DFT-r2SCAN predicts that RbSrZnF6 in Imma has a volume of 16.4 Å³/atom.